{"compound": "orthorhombic Be2Zn3SeTe4", "space_group": "Imm2, No. 44", "method": "PET-MAD-S 1.6 (machine-learned potential)", "cell volume (Z = 2) [Å³]": 498.5}
{"compound": "tetragonal Ca2SnPBr3", "space_group": "P4/mmm, No. 123", "method": "MACE-MPA-0 (machine-learned potential)", "cell volume (Z = 1) [Å³]": 211.6}
{"compound": "In3B2N5", "space_group": "C2/m", "method": "r2SCAN meta-GGA", "cell volume [Å³]": 238.6, "number of atoms in the cell": 20, "volume per atom [Å³]": 11.93}
{"compound": "orthorhombic TiSi2O6", "space_group": "C222, No. 21", "method": "PBEsol+U", "cell volume [Å³]": 284.9, "number of formula units Z": 2}
{"compound": "orthorhombic HfWO5", "space_group": "Pmn21, No. 31", "method": "r2SCAN meta-GGA", "cell volume (14 atoms) [Å³]": 199.3}
{"compound": "rhombohedral Zr2AsTe2", "space_group": "R-3m, No. 166", "method": "r²SCAN+D4", "cell volume (hexagonal axes) [Å³]": 397.5, "number of atoms in the cell": 15}
{"compound": "tetragonal ThHTe", "space_group": "P4/nmm, No. 129", "method": "r2SCAN meta-GGA", "cell volume (6 atoms) [Å³]": 127.7}
{"compound": "trigonal In3Al3NP5", "space_group": "P3m1, No. 156", "method": "HISS", "cell volume (12 atoms) [Å³]": 251.1}
{"compound": "rhombohedral PtCu6", "space_group": "R-3, No. 148", "method": "HSE06 hybrid DFT", "cell volume (hexagonal axes, Z = 3) [Å³]": 262.7}
{"compound": "PtAg8Au2", "space_group": "Immm", "method": "r2SCAN meta-GGA", "cell volume [Å³]": 393.1, "number of atoms in the cell": 22}
{"compound": "triclinic C17H18N2O", "space_group": "P-1, No. 2", "method": "r²SCAN+rVV10", "cell volume [Å³]": 677.9, "number of atoms in the cell": 76}
{"compound": "NbRu4Al3", "space_group": "Cmmm", "method": "HISS", "cell volume (16 atoms) [Å³]": 217.9, "volume per atom [Å³]": 13.62}
{"compound": "monoclinic RbKY2Ti2Sn2O12", "space_group": "P21, No. 4", "method": "r²SCAN+rVV10", "cell volume [Å³]": 522.4, "number of formula units Z": 2}
{"compound": "Tl2CdSnSe4", "space_group": "I-42m", "method": "GGA-PBE", "cell volume [Å³]": 477.3, "number of atoms in the cell": 16}
{"compound": "monoclinic CuSbTe", "space_group": "C2/m, No. 12", "method": "optB86b-vdW", "cell volume (12 atoms) [Å³]": 331.8, "volume per atom [Å³]": 27.65}
{"compound": "monoclinic Ge2Sb2S5", "space_group": "Cm, No. 8", "method": "PET-OMAD-S (machine-learned potential)", "cell volume [Å³]": 404.5, "number of formula units Z": 2}
{"compound": "hexagonal Re3Pd", "space_group": "P63/mmc, No. 194", "method": "r2SCAN meta-GGA", "cell volume (Z = 2) [Å³]": 116.5, "volume per atom [Å³]": 14.56}
{"compound": "Zr4RhFe", "space_group": "I422", "method": "N12", "cell volume (12 atoms) [Å³]": 226.0, "volume per atom [Å³]": 18.83}
{"compound": "La6Sn3O2", "space_group": "I4/mmm", "method": "SevenNet-0 (machine-learned potential)", "cell volume [Å³]": 644.2, "number of formula units Z": 2, "volume per atom [Å³]": 29.28}
{"compound": "tetragonal Mg3ZrAg4", "space_group": "P4/mmm, No. 123", "method": "HSE06 hybrid DFT", "cell volume (8 atoms) [Å³]": 152.1, "volume per atom [Å³]": 19.01}
{"compound": "MgPb4Se5", "space_group": "R-3m", "method": "r2SCAN meta-GGA", "cell volume (hexagonal axes, 30 atoms) [Å³]": 829.7}
{"compound": "monoclinic PTaBr8", "space_group": "P2/m, No. 10", "method": "PBE+D3(BJ)", "cell volume [Å³]": 288.9, "number of atoms in the cell": 10, "volume per atom [Å³]": 28.89}
{"compound": "Co10Ge3O16", "space_group": "R-3m", "method": "r²SCAN+U+rVV10", "cell volume (hexagonal axes, Z = 3) [Å³]": 883.9}
{"compound": "tetragonal Ni2Ag2Zn", "space_group": "I4/mmm, No. 139", "method": "HSE06 hybrid DFT", "cell volume [Å³]": 138.3, "number of atoms in the cell": 10, "volume per atom [Å³]": 13.83}